Calculated properties

At the r²SCAN level, Bi8PdRh3 (#12) shows a formation energy from the elements of -0.14 eV atom⁻¹.

At the GGA-PBEsol level, Heusler Co2FeSi ((001)-plane biaxial strain: +1.5%) (remark: without LO-TO splitting) shows a highest optical phonon frequency at Γ of 326 cm^-1.